DFT results

1. Cu₂GeS₃ (Cm), Cm ordered phase: DFT-PBEsol formation energy from the elements -0.3 eV per atom [measured: Cu2GeS3 (Cc): formation enthalpy = -213.7 kJ/mol, or -0.3691 eV/atom (298 K, EMF)]
2. Cs₂CuCdBr₅ (Cmc2₁): r²SCAN+rVV10 formation energy from the elements -1.3 eV per atom
3. Y₂Ir₃Pd₂B₄ (Fmmm): DFT (r2SCAN) formation energy from the elements -0.7 eV per atom
4. CSi₅ (P2/c): WC (remark: doubtful: it includes the strain energy of another functional's geometry) formation energy from the elements 0.1 eV per atom